crystal; symmetry; system; functional; result
HfTi5Mn4; P4/mmm; -; r²SCAN; "E_hull 44 meV/atom; E_coh per atom 4.33 eV per atom; density of states at the Fermi level 1.04 per eV per atom; bare electronic specific heat coefficient γ 24.4 mJ/(mol K²); theoretical density 7.09 g/cm3; ΔHf (incl. SOC) -0.065 eV per atom"
tetragonal La4YTe5; I4/mmm; -; r2SCAN+rVV10; "E_hull 20 meV/atom; E_coh per atom 5.15 eV per atom; density of states at the Fermi level 0.65 per eV per atom; bare electronic specific heat coefficient γ 15.2 mJ/(mol K²); theoretical density 6.49 g/cm3; ΔHf (incl. SOC) -1.763 eV per atom"
orthorhombic VMo5; Cmmm; -; r²SCAN; "E_hull 0.0 meV/atom; E_coh per atom 5.55 eV per atom; density of states at the Fermi level 0.48 per eV per atom; bare electronic specific heat coefficient γ 6.84 mJ/(mol K²); theoretical density 9.65 g/cm3"
Y4ZnIn3; P4/mmm; -; r²SCAN; "E_hull 27 meV/atom; E_coh per atom 3.71 eV per atom; density of states at the Fermi level 0.49 per eV per atom; bare electronic specific heat coefficient γ 9.20 mJ/(mol K²); theoretical density 6.25 g/cm3"
rhombohedral Rh4Co (11-20); R-3m; thickness t = 4.0 Å; PBEsol+DMFT; linear specific heat coefficient γ 59.80 mJ/(mol K²)
hexagonal Sc6FeIn2; P-62m; -; r²SCAN; "E_hull 60 meV/atom; E_coh per atom 4.04 eV per atom; density of states at the Fermi level 0.60 per eV per atom; bare electronic specific heat coefficient γ 12.78 mJ/(mol K²); theoretical density 4.56 g/cm3"
AuIn6Ge2; P-62m; -; r²SCAN; "E_hull 112 meV/atom; E_coh per atom 2.83 eV per atom; density of states at the Fermi level 0.38 per eV per atom; bare electronic specific heat coefficient γ 8.10 mJ/(mol K²); theoretical density 8.07 g/cm3; ΔHf (incl. SOC) 0.004 eV per atom"
monoclinic BaMg3(P2O7)2; P21/c; -; r²SCAN; "heat capacity at 50 K and constant volume 44 J/(mol K); heat capacity at 100 K and constant volume 132 J/(mol K); heat capacity at 200 K and constant volume 271 J/(mol K); heat capacity at 298 K and constant volume 354 J/(mol K); heat capacity at 600 K and constant volume 473 J/(mol K); heat capacity at 1000 K and constant volume 517 J/(mol K)"
monoclinic Rb3La2PaSe6; C2/m; -; r2SCAN+rVV10; "E_hull 24 meV/atom; E_coh per atom 4.73 eV per atom; density of states at the Fermi level 0.49 per eV per atom; bare electronic specific heat coefficient γ 13.9 mJ/(mol K²); theoretical density 5.23 g/cm3; ΔHf (incl. SOC) -1.888 eV per atom"
monoclinic SrMoSiO5; C2/c; -; r2SCAN+U; "phonon entropy at 50 K 9.6 J/(mol K); phonon entropy at 100 K 35.2 J/(mol K); phonon entropy at 200 K 93.6 J/(mol K); phonon entropy at 298 K 144.8 J/(mol K); phonon entropy at 600 K 260.0 J/(mol K); phonon entropy at 1000 K 355.2 J/(mol K)"
U2OsAl3; P63/mmc; -; r²SCAN; "heat capacity at 50 K and constant volume 46.8 J/(mol K); heat capacity at 100 K and constant volume 87.6 J/(mol K); heat capacity at 200 K and constant volume 124.8 J/(mol K); heat capacity at 298 K and constant volume 137.4 J/(mol K); heat capacity at 600 K and constant volume 146.4 J/(mol K); heat capacity at 1000 K and constant volume 148.2 J/(mol K)"
tetragonal Ta5GaP2; I4/mcm; -; r²SCAN; "E_hull 13 meV/atom; E_coh per atom 6.86 eV per atom; density of states at the Fermi level 0.43 per eV per atom; bare electronic specific heat coefficient γ 8.08 mJ/(mol K²); theoretical density 13.72 g/cm3; ΔHf (incl. SOC) -0.695 eV per atom"